Computed values

At the PBEsol, harmonic level, rhombohedral Bi2BaRb4 (space group R3m, #160) (element: Ba) shows a ratio of the lowest phonon gap's upper edge to its lower (1 if there is no gap) by PBEsol of 1, a zero-point energy by PBEsol of 10.6 meV per atom, a vibrational entropy at 298 K by PBEsol of 422.8 J/(mol K), a harmonic heat capacity at 298 K by PBEsol of 173.6 J/(mol K), a mean frequency of Ba's vibrations by PBEsol of 57 cm⁻¹ and a root-mean-square displacement of Ba along one axis at 298 K by PBEsol of 0.194 Å. At the PBEsol, harmonic level, hexagonal TlK (space group P-62m, #189) shows a ratio of the lowest phonon gap's upper edge to its lower (1 if there is no gap) by PBEsol of 1, a zero-point energy by PBEsol of 11.5 meV per atom, a vibrational entropy at 298 K by PBEsol of 116.8 J/(mol K) and a harmonic heat capacity at 298 K by PBEsol of 49.4 J/(mol K). At the PBEsol, harmonic level, cubic Sn3Au2Mg (space group Pn-3m, #224) shows a ratio of the lowest phonon gap's upper edge to its lower (1 if there is no gap) by PBEsol of 1.2, a zero-point energy by PBEsol of 20.8 meV per atom, a vibrational entropy at 298 K by PBEsol of 262.2 J/(mol K) and a harmonic heat capacity at 298 K by PBEsol of 145.2 J/(mol K). At the PBEsol, harmonic level, rock-salt YBi (space group Fm-3m) shows a ratio of the lowest phonon gap's upper edge to its lower (1 if there is no gap) by PBEsol of 1.15, a zero-point energy by PBEsol of 19.7 meV per atom, a vibrational entropy at 298 K by PBEsol of 88.4 J/(mol K) and a harmonic heat capacity at 298 K by PBEsol of 48.6 J/(mol K). At the PBEsol, harmonic level, CaPtH6 (space group F-43m) (element: H) shows a ratio of the lowest phonon gap's upper edge to its lower (1 if there is no gap) by PBEsol of 1.7, a zero-point energy by PBEsol of 163.8 meV per atom, a vibrational entropy at 298 K by PBEsol of 109.6 J/(mol K), a harmonic heat capacity at 298 K by PBEsol of 90.4 J/(mol K), a mean frequency of H's vibrations by PBEsol of 1128 cm⁻¹ and a root-mean-square displacement of H along one axis at 298 K by PBEsol of 0.203 Å. According to PBEsol, harmonic, GeP3 (space group R-3m) has a ratio of the lowest phonon gap's upper edge to its lower (1 if there is no gap) by PBEsol of 1.31, a zero-point energy by PBEsol of 44.6 meV per atom and a vibrational entropy at 298 K by PBEsol of 103.6 J/(mol K). At the PBEsol, harmonic level, trigonal AlLuCO (space group P3m1, #156) (element: Al) shows a ratio of the lowest phonon gap's upper edge to its lower (1 if there is no gap) by PBEsol of 1.12, a zero-point energy by PBEsol of 69.0 meV per atom, a vibrational entropy at 298 K by PBEsol of 74.0 J/(mol K), a mean frequency of Al's vibrations by PBEsol of 372 cm⁻¹, a mean force constant of Al by PBEsol of 250 N/m and a root-mean-square displacement of Al along one axis at 0 K by PBEsol of 0.0441 Å. At the PBEsol, harmonic level, trigonal Ca2BaSb2 (space group P-3m1, #164) shows a ratio of the lowest phonon gap's upper edge to its lower (1 if there is no gap) by PBEsol of 1.16, a zero-point energy by PBEsol of 21.2 meV per atom and a vibrational entropy at 298 K by PBEsol of 216.0 J/(mol K). According to PBEsol, harmonic, tetragonal BaK2SiO4 (space group I4/mcm, #140) (element: Si) has a ratio of the lowest phonon gap's upper edge to its lower (1 if there is no gap) by PBEsol of 1.03, a zero-point energy by PBEsol of 59.4 meV per atom, a vibrational entropy at 298 K by PBEsol of 199.2 J/(mol K), a mean frequency of Si's vibrations by PBEsol of 551 cm⁻¹, a mean force constant of Si by PBEsol of 645 N/m and a root-mean-square displacement of Si along one axis at 0 K by PBEsol of 0.0437 Å. According to PBEsol, harmonic, TaBe2B2 (space group I4/mmm) has a ratio of the lowest phonon gap's upper edge to its lower (1 if there is no gap) by PBEsol of 2.03, a zero-point energy by PBEsol of 89.2 meV per atom and a vibrational entropy at 298 K by PBEsol of 63.5 J/(mol K). According to PBEsol, harmonic, hexagonal MoTiB4 (space group P6/mmm, #191) has a ratio of the lowest phonon gap's upper edge to its lower (1 if there is no gap) by PBEsol of 1.21, a zero-point energy by PBEsol of 93.9 meV per atom, a vibrational entropy at 298 K by PBEsol of 72.0 J/(mol K) and a harmonic heat capacity at 298 K by PBEsol of 93.6 J/(mol K). According to PBEsol, harmonic, rhombohedral LaRbS2 (space group R-3m, #166) has a ratio of the lowest phonon gap's upper edge to its lower (1 if there is no gap) by PBEsol of 1.17, a zero-point energy by PBEsol of 26.5 meV per atom and a vibrational entropy at 298 K by PBEsol of 152.4 J/(mol K).